Simulation summary

Calculations on Al3As2BN2 in P3m1 with HSE06 yield a volume of the unit cell (Z = 1) of 111.8 Å³ and a volume per atom of 13.97 Å³. With PET-OMat-S (machine-learned potential), we obtain for NiMo2 in I4/mmm a volume of the unit cell of 85.57 Å³, a number of formula units Z of 2 and a volume per atom of 14.26 Å³. With PBE+U, we obtain for Fe11GdW in Imm2 a volume of the unit cell (26 atoms) of 339.6 Å³ and a volume per atom of 13.06 Å³. Calculations on wurtzite indium nitride with PET-OMat-S (machine-learned potential) yield a volume of the unit cell (Z = 2) of 64.35 Å³. Calculations on Co4Cs7F15 in P2_1/c with r2SCAN+U yield a volume of the unit cell (52 atoms) of 1003 Å³ and a volume per atom of 19.29 Å³. With MACE-MPA-0 (machine-learned potential), we obtain for Nb3Ti4 in I4/mmm (remark: doubtful: it relaxed to a cell whose proportions differ from the given one's by over 8%) a volume of the unit cell of 247.0 Å³ and a number of atoms in the cell of 14. With r2SCAN+D4, we obtain for HAsO2 in P21/c a volume of the unit cell (Z = 4) of 195.7 Å³. With PBE, we obtain for BaHfO5Si in C2/c a volume of the unit cell of 466.6 Å³, a number of formula units Z of 4 and a volume per atom of 14.58 Å³.